First-principles data

Within DFT-PBEsol, CsCl-type RhSi is found to have a cell volume of 25.58 Å³ and a number of formula units Z of 1.
Ag3Pd in Pm-3m, no. 221 was studied in DFT-PBE, where its unit cell volume equals 68.43 Å³ and its number of formula units Z equals 1.
Within DFT-HSE06, BiInSb2Te6 in Imm2 is found to have a cell volume (20 atoms) of 638.5 Å³.
Ta2CrRuN2 in P4mm was studied in DFT (LDA), where its unit cell volume (Z = 1) equals 66.41 Å³.
AgBr in F-43m, no. 216 was studied in r²SCAN+D4, where its volume of the unit cell (Z = 4) equals 239.6 Å³.
Within r²SCAN+U, Sr2MnGe2O7 in P-42_1m, no. 113 is found to have a cell volume (24 atoms) of 366.0 Å³.
Ca3N2 in R-3c was studied in DFT-r2SCAN, where its unit cell volume (hexagonal axes, 30 atoms) equals 542.7 Å³.
Within SCAN, CdAg2Ge in Fm-3m is found to have a unit cell volume of 293.3 Å³ and a number of formula units Z of 4.
HfTi2Al4 in I4/mmm, no. 139 was studied in DFT-PBEsol, where its volume of the unit cell (14 atoms) equals 234.1 Å³.
Within DFT-r2SCAN, Pd2Co3Pt2Ni in I-4m2 is found to have a unit cell volume of 211.7 Å³ and a number of formula units Z of 2.
Pb4SnSeTe2S2 in Imm2, no. 44 was studied in DFT-PBE, where its unit-cell volume (20 atoms) equals 614.7 Å³.
LiY in Cmmm, no. 65 was studied in PET-OMat-S (machine-learned potential), where its cell volume V equals 103.2 Å³ and its number of formula units Z equals 2.
Li2Ga2STe3 in C2 was studied in r²SCAN+D3(BJ)-ATM, where its unit cell volume equals 427.3 Å³, its number of atoms in the cell equals 16 and its volume per atom equals 26.71 Å³.
ScAl4BN6 in P3m1 was studied in DFT-PBE, where its unit cell volume (Z = 1) equals 126.4 Å³ and its volume per atom equals 10.53 Å³.
Within DFT-PBEsol, CsAuF6 in R-3, no. 148 is found to have a cell volume (hexagonal axes) of 438.2 Å³ and a number of formula units Z of 3.
LaPdSn in F-43m, no. 216 was studied in MACE-MPA-0 (machine-learned potential), where its unit cell volume equals 332.0 Å³, its number of formula units Z equals 4 and its volume per atom equals 27.66 Å³.